RbAg2SbS4 (P3221); r2SCAN+D4; conventional cell volume (Z = 3) 634.6 Å³
V2OCl4 (C2/m); HSE06+D3; volume of the unit cell 273.3 Å³; number of atoms in the cell 14
ZnCd5Be2S4Te4 (Cm); hybrid DFT (HSE06); unit cell volume 838.3 Å³; number of atoms in the cell 32
D88 Ti5Si3; DFT (r2SCAN); unit cell volume 246.6 Å³; number of atoms in the cell 16
alpha-quartz SiO2 (P3121); MACE-MPA-0 (machine-learned potential); unit cell volume (9 atoms) 120.3 Å³
MgSnP2C2 (Pmm2); PET-OMAD-S (machine-learned potential) (remark: doubtful: it relaxed to a cell whose proportions differ from the given one's by over 8%); volume of the conventional unit cell 114.5 Å³; number of atoms in the cell 6
SrSiB2O6 (P212121); DFT (r2SCAN); unit-cell volume (40 atoms) 440.4 Å³
Cu2Co2Al7 (C2/m); EAM (force field) (remark: doubtful: it relaxed to a cell whose proportions differ from the given one's by over 8%); unit-cell volume (Z = 2) 333.7 Å³; volume per atom 15.17 Å³
Zn2NH (Fddd); MS1 (remark: doubtful: the cell isn't fully relaxed); cell volume (Z = 8) 332.4 Å³
antifluorite Rb2Te; DFT (PBE); unit cell volume (12 atoms) 644.8 Å³
AgGa2AsSe2 (I-4m2); PET-OMat-S (machine-learned potential); volume of the conventional unit cell 302.9 Å³; number of formula units Z 2
ScAgTe2 (P-3m1); DFT (PBEsol); volume of the conventional unit cell (Z = 1) 100.3 Å³
ZnP2O6 (I4122); DFT (PBE); cell volume V 1027 Å³; number of atoms in the cell 36; volume per atom 28.52 Å³
Al6PNAs4 (Pmm2); GFN1-xTB (tight binding); unit cell volume (12 atoms) 235.6 Å³; volume per atom 19.63 Å³
cubic perovskite CsCdBr3 (Pm-3m); DFT (r2SCAN); unit cell volume (Z = 1) 170.2 Å³; volume per atom 34.05 Å³
AuAlS2 (Ibam); r2SCAN+D3(BJ); unit-cell volume 339.6 Å³; number of atoms in the cell 16; volume per atom 21.23 Å³
Cu4RuAl5 (P4/mmm); DFT (r2SCAN); volume of the conventional unit cell 130.3 Å³; number of formula units Z 1
Re4Si7 (Cm); r2SCANh; volume of the conventional unit cell 597.1 Å³; number of formula units Z 4
LiWSbO6 (Pbcn); hybrid DFT (HSE06); unit cell volume 410.8 Å³; number of atoms in the cell 36
Ti2Ag (I4/mmm); EAM (force field); conventional cell volume (Z = 2) 107.4 Å³
NiIn2 (Fm-3m); DFT-LDA; unit cell volume (12 atoms) 220.7 Å³
Sc2MoO6 (P321); r2SCAN+rVV10; volume of the conventional unit cell (Z = 3) 311.3 Å³
SrLu2PtO6 (P21); DFT (PBE); unit cell volume (20 atoms) 262.0 Å³
La3Co4Ge4 (C2/m); DFT (r2SCAN); volume of the conventional unit cell (Z = 2) 437.6 Å³